Q: What does r2SCAN meta-GGA give for Sr2Rh7P6 (P-42_1m)?
A: The ΔHf is -1.00 eV atom⁻¹.

Q: What does r2SCAN meta-GGA give for Y2MgZn16 (R3m)?
A: The ΔHf is -0.28 eV atom⁻¹.

Task: estimate the rev-vdW-DF2 result for TiSn3S6Te2 (P3m1).
Answer: ΔHf -0.58 eV atom⁻¹

Q: What does r2SCAN meta-GGA give for Sr2Pd3Ag (R-3m)?
A: The ΔHf is -0.57 eV atom⁻¹.

Task: estimate the r2SCAN meta-GGA result for Mg4Ga2Al5 (P2/m).
Answer: ΔHf -0.01 eV atom⁻¹

Task: estimate the TM result for Sc4Cu3AuGa4 (Pm) (remark: doubtful: it includes the strain energy of another functional's geometry).
Answer: ΔHf -0.58 eV atom⁻¹

Task: estimate the r2SCAN meta-GGA result for KSrPtO3 (C2/m).
Answer: ΔHf -1.72 eV atom⁻¹

Q: What does RPBE give for BeAlSiO4(OH) (P21/c)?
A: The ΔHf is -2.38 eV atom⁻¹.
Experimentally, it has a formation enthalpy of -2533 kJ/mol, or -2.9169 eV/atom (euclase, 298 K).